DFT results

Crystal, Symmetry, Functional, Result
Cs3SrHg2F9, "P-3m1, no. 164", r2SCAN, volume of the unit cell 300.6 Å³; number of formula units Z 1; volume per atom 20.04 Å³
La2PdZnO6, "R-3, no. 148", SCAN+rVV10, volume of the unit cell (hexagonal axes) 367.1 Å³; number of atoms in the cell 30; volume per atom 12.24 Å³